| compound | space group | method | result |
|---|---|---|---|
| Ag2SnSe2S | No. 36 | r²SCAN+rVV10 | DOS-weighted average of E − E_VBM over occupied Se 4p states -2.77 eV; number of electrons in occupied 3p states per S atom 4.7; DOS-weighted average of E − E_VBM over occupied S 3p states -3.87 eV |
| LiAgNpBr6 | No. 163 | r²SCAN+U | DOS-weighted average of E − E_VBM over occupied Br 4p states -1.82 eV |
| CaGdCuSeS2 | No. 63 | r2SCAN | DOS-weighted average of E − E_VBM over occupied Se 4p states -2.90 eV; number of electrons in occupied 3p states per S atom 5.0; DOS-weighted average of E − E_VBM over occupied S 3p states -2.86 eV |
| La3AgSnSe7 | No. 173 | r²SCAN+rVV10 | DOS-weighted average of E − E_VBM over occupied Sn 5s states -8.05 eV; number of electrons in occupied 5p states per Sn atom 2.1; number of electrons in occupied 4p states per Se atom 4.6; DOS-weighted average of E − E_VBM over occupied Se 4p states -2.13 eV |